Calculated properties

We ran HSE06 on CoFe3Mn2 (C2/m, no. 12) (remark: doubtful: the run may have ended in a false, metastable or unconverged electronic or spin state) and found that its density of states within about 0.2 eV of the Fermi level is 0.445 states/eV per atom, its spin polarisation near the Fermi level is -25.72 % and its largest spin moment on one atom is 2.868 μB.

We ran r²SCAN on V2MnSi6 (C222) and found that its nearest neighbours (V–Si) is 2.45 Å, its nearest neighbours (Si–Si) is 2.46 Å and its nearest neighbours (Mn–Si) is 2.47 Å.

We ran r2SCAN+rVV10 shifted to the HSE06 gap on H2Se2TeTh2 (R-3m, no. 166) and found that its refractive index at 589 nm (across c) is 3.02 and its refractive index at 589 nm (along c) is 3.00.

When In2Se2Te (C2/m, no. 12) is calculated with r2SCAN+rVV10, the nearest neighbours (In–Se) is 2.55 Å and the nearest neighbours (In–Te) is 2.85 Å.

When Co5LaZn7 (Imm2, no. 44) is calculated with r²SCAN, the site moments (La) is -0.09 μB.

We ran r2SCAN + SOC on holes in Ba2Te3 (P-1, no. 2) (remark: The undoped crystal's own electrons and holes change the coefficient by 10 μV/K or more up to 10¹⁸ per cm³ at 900 K, and the second set's often at heavier doping and lower temperature too. Those values hang on the gap, and on giving electrons and holes the same relaxation time. r2SCAN usually makes a gap too narrow. HSE06 gives these bands a gap of 1.41 eV) and found that its Seebeck coefficient at 300 K (doping 1e+18 per cm³) is 583 μV/K, its Seebeck coefficient at 300 K (doping 1e+19 per cm³) is 386 μV/K, its Seebeck coefficient at 300 K (doping 1e+20 per cm³) is 203 μV/K and its Seebeck coefficient at 300 K (doping 1e+21 per cm³) is 68 μV/K.

We ran r2SCAN + SOC on CoNi5Pd12 (Cmmm, no. 65) and found that its orbital moments (spins along c, Co) is 0.082 μB.

We ran r2SCAN with HSE06 band edges on the interface between Nb3Au and 6H-SiC(0001) (remark: this method failed its lab check) and found that its electron barrier is 0.97 eV and its hole barrier is 1.94 eV.

We ran r²SCAN on Co4Sn5 (P4/mmm, no. 123) (remark: the magnetic order is undecided) and found that its largest atomic moment is 1.22 μB, its magnetisation is 0.00 T, its size of the spin polarisation at Fermi level is 0.00 % and its lead of parallel spins over the best other order is -7 meV per magnetic atom.

We ran r²SCAN on La2S5Sn (Pbam, no. 55) (evaluated at temperature T = 600 K) and found that its median speed (heat carriers along the best direction) is 2.0 km/s and its median lifetime (heat carriers along the best direction) is 2.1 ps.

When Cr2O13V4 (P21/c, no. 14) is calculated with r2SCAN+U, the nearest neighbours (V–O) is 1.65 Å and the nearest neighbours (Cr–O) is 1.92 Å.

We ran r2SCAN+rVV10 on C18H12N2O2 (P-1, no. 2) and found that its energy above hull is 193 meV/atom, its cohesive energy is 5.46 eV/atom and its density is 1.52 g/cm³.

When Mg2Pd2Sn (P4/mbm, no. 127) is calculated with r²SCAN, the mean Bader basin volume (Mg) is 5.8 Å³, the mean Bader basin volume (Pd) is 26.1 Å³ and the mean Bader basin volume (Sn) is 25.5 Å³.

When CaLiS3Sc (C2/m, no. 12) is calculated with r²SCAN, the volume is 19.4 Å³ per atom.

We ran r²SCAN on Ce2Tc3Cu (C2/m) and found that its interband ε2 (3 eV) is 22 and its interband ε2 (5 eV) is 9.8.

When CaInPt4 (F-43m, no. 216) is calculated with r²SCAN, the unscreened plasma energy of free electrons is 3.93 eV, the sunlight absorbed by an opaque piece is 40 %, the daylight through a 10 nm film is 17 % and the mean interband ε2 from 800 to 2500 nm is 46.

When K3LaS6Sm2 (C2/m, no. 12) is calculated with HSE06 (remark: 4f levels left out), the theoretical least direct gap is 3.55 eV.

When a phosphorus-on-indium antisite defect in ordered InAs0.875P0.125 (F-43m, no. 216) (16e (0.13, 0.13, 0.13)) is calculated with HSE06 (remark: further charges may be stable), the transition level above valence band (+2/+1) is 0.52 eV, the transition level below conduction band (+2/+1) is 0.01 eV, the transition level above valence band (+1/0) is 0.53 eV and the transition level below conduction band (+1/0) is 0.00 eV.

We ran r²SCAN on RhRu5Ti6 (Immm, no. 71) and found that its bulk modulus is 227 GPa.

In the lab, MgTe (zincblende, F-43m) shows a band gap of 3.4 eV (direct, low temperature). When MgTe (R-3m) is calculated with HSE06+D3(BJ), the theoretical band gap is 2.48 eV.

We ran HSE06+D3(BJ) on TiSnPtS6 (R3) (-1.2% biaxial strain in the (0001) plane) and found that its lowest optical phonon at the zone centre (negative if imaginary) is -68.65 cm⁻¹.

We ran r2SCAN+rVV10 on Hg2Se4Si (Pc, no. 7) and found that its volume is 25.9 Å³ per atom.

We ran r²SCAN on GaIrNbNi (I-4m2, no. 119) and found that its electrons per atom (filled shells, Ga 4s) is 1.1, its band centre from the Fermi level (filled shells, Ga 4s) is -7.99 eV, its electrons per atom (filled shells, Ga 4p) is 2.5 and its band centre from the Fermi level (filled shells, Ga 4p) is -4.11 eV.

When μ-phase Fe6Ta7(01-12) (terminated by half a layer of Ta, with Ta and Fe beneath) is calculated with r²SCAN, the outer atoms move out from slab middle (Ta) is -0.02 Å.

When Fe5LaP3 (Cmcm, no. 63) is calculated with r²SCAN, the resistivity times mean free path along worst axis is 45.5 ×10⁻¹⁶ Ω m² and the spin polarisation of current is 39 %.

When Cs2PbS4Sn2 (C2/m, no. 12) is calculated with r2SCAN+rVV10, the energy of formation is -0.89 eV per atom.

We ran r2SCAN+U on CuMnO8Pu2 (Cmmm, no. 65) and found that its quadrupole coupling size (Mn) is 28.8 MHz and its highest NQR line (Mn) is 8.32 MHz.

We ran r²SCAN on O6Ra3Ru(11-2) (C2/m, no. 12) and found that its surface energy is 0.55 J/m².

When PtSSe (Pm, no. 6) (Pm ordered phase, 50% dissimilar pairs) is calculated with rev-vdW-DF2, the volume is 20.4 Å³ per atom.

We ran HSE06 on an arsenic self-interstitial in As2BaSr2 (P-3m1, no. 164) (remark: further charges may be stable) and found that its transition level above valence band (+3/+2) is 0.12 eV, its transition level below conduction band (+3/+2) is 1.90 eV, its transition level above valence band (+2/+1) is 0.24 eV, its transition level below conduction band (+2/+1) is 1.79 eV, its transition level above valence band (+1/-1) is 0.99 eV and its transition level below conduction band (+1/-1) is 1.03 eV.

When Cu3PdCl8 (C2/m) is calculated with r2SCAN+U+rVV10, the mean Bader basin volume (Cu) is 11.2 Å³, the mean Bader basin volume (Pd) is 17.0 Å³ and the mean Bader basin volume (Cl) is 26.5 Å³.

When CSbSnY4 (Cmcm, no. 63) is calculated with r²SCAN, the unscreened plasma energy of free electrons is 2.36 eV, the lowest plasmon is 14.31 eV, the sunlight absorbed by an opaque piece is 58 %, the daylight through a 10 nm film is 34 %, the width of hyperbolic range is 0.00 eV and the mean interband ε2 from 800 to 2500 nm is 16.